DFT results

DFT (PBE) run on Ni3(BO3)2 (Pnnm) finished: volume of the conventional unit cell (Z = 2) = 204.4 Å³, volume per atom = 9.290 Å³
MACE-MPA-0 (machine-learned potential) run on NaIrS2 (R-3m) finished: volume of the conventional unit cell (hexagonal axes, Z = 3) = 260.8 Å³
DFT (PBEsol) run on CrNb5 (P4/mmm, no. 123) finished: volume of the conventional unit cell = 98.72 Å³, number of atoms in the cell = 6, volume per atom = 16.45 Å³
DFT (PBEsol) run on 10H-SiC (P3m1) finished: unit cell volume = 206.7 Å³, number of atoms in the cell = 20, volume per atom = 10.33 Å³
GFN1-xTB (tight binding) run on Al3InP2AsSb (Pmm2) finished: cell volume V (8 atoms) = 185.8 Å³
PET-MAD-S 1.6 (machine-learned potential) run on PdSeTe (Pmn21, no. 31) finished: volume of the unit cell = 141.6 Å³, number of atoms in the cell = 6
EAM (force field) run on Ti3Mo (Imma) (remark: doubtful: it relaxed to a cell whose proportions differ from the given one's by over 8%) finished: conventional cell volume = 273.3 Å³, number of atoms in the cell = 16, volume per atom = 17.08 Å³
HSE06 hybrid DFT run on perite BiClO2Pb finished: unit-cell volume = 397.4 Å³, number of atoms in the cell = 20